First-principles data

compound	symmetry	case	lab value	method	remark	result
monoclinic C$_{8}$H$_{4}$O$_{4}$Sn	C2, no. 5	-	-	HSE06 hybrid DFT	-	electronic dielectric constant 3.25; refr. index 1.80; birefringence 0.221; electronic zero-frequency reflectivity R(0) 0.082; electronic contribution to the polarizability 19.2 Å³ per formula unit
hexagonal CaIn$_{2}$	P6$_{3}$/mmc, no. 194	electrons	-	HSE06 + spin-orbit coupling	-	maximum power factor per unit relaxation time (PF/τ) at 300 K 5.1 ×10¹⁰ W/(m K² s); maximum power factor per unit relaxation time (PF/τ) at 600 K 18 ×10¹⁰ W/(m K² s); maximum power factor per unit relaxation time (PF/τ) at 900 K 36 ×10¹⁰ W/(m K² s)
monoclinic AlB$_{3}$Sb$_{2}$As$_{2}$	Cm, no. 8	-	-	DFT (PBEsol)	-	enthalpy of formation 0.28 eV atom⁻¹
orthorhombic Al$_{4}$NAs$_{3}$	Amm2, no. 38	+1.5% biaxial strain in the (001) plane	-	SevenNet-l3i5 (machine-learned potential)	-	strain energy 1.937 meV/atom; direction-averaged in-plane stress σ$_{ip}$ (positive for tension) 1.050 GPa
strontianite (SrCO3)	Pnma	-	-	r2SCAN with HSE06 band edges	only lower bounds	p-type Fermi-level pinning energy relative to the valence band maximum 0.30 eV; n-type pinning energy below the conduction band minimum 0.90 eV
rhombohedral Pd$_{3}$Te$_{4}$	R$\bar{3}$m, no. 166	-	-	optB86b-vdW	-	theoretical density 8.40 g/cm^3; ΔE vs. competing phases 24 meV/atom; N(E$_{F}$) 0.41 per eV per atom
PuSe2I2	P-1	-	-	r2SCAN+rVV10	-	energy above hull (E$_{hull}$) 14 meV/atom; E$_{coh}$ per atom 3.48 eV atom⁻¹; theoretical density 6.23 g/cm^3; formation energy with SOC -1.076 eV atom⁻¹
tetragonal V$_{2}$MnFe	P4/mmm, no. 123	-	-	r2SCAN meta-GGA	-	R(450 nm) 51 %; R(550 nm) 48 %; R(633 nm) 48 %; R(650 nm) 48 %
NaAc4Co3O12	Im-3	-	-	r2SCAN+U	-	average Bader volume of Na 5.9 Å^3; average Bader volume of Co 6.8 Å^3; average Bader volume of Ac 19.8 Å^3; average Bader volume of O 11.5 Å^3
TaNbSi	-	(110) film, about 9 Å thick ({112} on the underlying tetragonal axes), with Hf for the outermost Ta	-	HSE06 hybrid DFT	-	vacuum work function 3.63 eV
V3AuN	Pm-3m	-	-	r2SCAN meta-GGA	-	mean V spin magnetic moment including the spin polarization it induces 1.46 Bohr magnetons
Ca2YSbO6	Pc	-	-	r2SCAN meta-GGA	-	√⟨u_a²⟩ of Ca at 298 K 0.082 Å; rms vibrational amplitude of Ca in the b direction at 298 K 0.074 Å; root-mean-square displacement of calcium along the c axis at 298 K 0.085 Å; √⟨u_a²⟩ of Y at 298 K 0.081 Å; rms vibrational amplitude of Y in the b direction at 298 K 0.070 Å; root-mean-square displacement of yttrium along the c axis at 298 K 0.096 Å
SnO2	Pbcn	holes	-	r2SCAN + spin-orbit coupling	-	Seebeck coefficient α for a doping density of 1e+18/cm³ at 900 K 782 μV K⁻¹; Seebeck coefficient α for a doping density of 1e+19/cm³ at 900 K 584 μV K⁻¹; Seebeck coefficient α for a doping density of 1e+20/cm³ at 900 K 386 μV K⁻¹; Seebeck coefficient α for a doping density of 1e+21/cm³ at 900 K 191 μV K⁻¹
β-Ga$_{2}$O$_{3}$	-	migration of the bromine interstitial, +1 charge state	-	r2SCAN meta-GGA	this method missed its lab check	migration barrier along [0 1 0] 0.15 eV
orthorhombic LuRuB$_{2}$	Pnma, no. 62	-	band gap 0 eV (orthorhombic LuRuB2 type, a metal, no gap)	r2SCAN meta-GGA	-	calculated E$_{g}$ 0.00 eV
antiperovskite Sr$_{3}$GeO	Pnma, no. 62	Sr 3d core level, reference: strontium, in space group 225	-	r2SCAN meta-GGA	-	binding energy below the valence band edge 133.42 eV; BE shift -0.78 eV; initial-state contribution to the binding energy shift -1.28 eV; relaxation contribution to the binding energy shift 0.50 eV
tetragonal YCr$_{4}$Fe$_{8}$	I4/mmm, no. 139	-	-	r2SCAN meta-GGA	-	electronic DOS at the Fermi energy 0.74 per eV per atom
hexagonal Ba$_{3}$ScTe$_{5}$	P6$_{3}$/mcm, no. 193	(10$\bar{1}$1) facet, terminated by Ba over Te and, on the other side, terminated by ScTe$_{2}$ over Ba	-	r2SCAN+rVV10	-	surface energy averaged over both terminations 0.60 J/m^2; mean direction-averaged surface stress (tensile positive) 0.4 N/m
Sr3Fe2MoO9	C2/m	-	-	HSE06 hybrid DFT	-	largest magnitude of the magnetisation integrated over one Fe-centred atomic sphere 3.96 Bohr magnetons
orthorhombic GeBr$_{2}$	Cmce, no. 64	-	-	HSE06 hybrid DFT	-	calculated E$_{g}$ (direct) 2.98 eV; calculated electronic band gap E$_{g}$ with SOC included 2.82 eV
rhombohedral La$_{3}$ZnN	R$\bar{3}$c, no. 167	boron incorporated on the nitrogen sublattice (B$_\text{N}$), 1 in 6	-	DFT (PBEsol)	-	average DOS within approximately ±0.4 eV of the Fermi level 0.821 states/eV per atom
triclinic (NO)(B$_{2}$F$_{7}$)	P1, no. 1	-	-	the Bethe-Salpeter equation for an X-ray absorption spectrum (on r2SCAN's bands)	-	σ$_{abs}$ at the first O K-edge XAS peak (BSE) 10.14 Mb
monoclinic RbAlBP$_{2}$O$_{8}$(OH)	P2$_{1}$/c, no. 14	-	-	r2SCAN meta-GGA	-	B 2p orbital occupancy per atom 1.1; mean energy of the filled boron 2p states measured from the valence band edge -6.67 eV; P 3p orbital occupancy per atom 1.1; mean energy of the filled phosphorus 3p states measured from the valence band edge -5.40 eV; O 2p orbital occupancy per atom 5.0; mean energy of the filled oxygen 2p states measured from the valence band edge -3.10 eV
tetragonal ordered Ge$_{0.75}$Si$_{0.25}$	P$\bar{4}$m2, no. 115	at 4 GPa	-	DFT (PBEsol)	-	relative volume change -4.620 %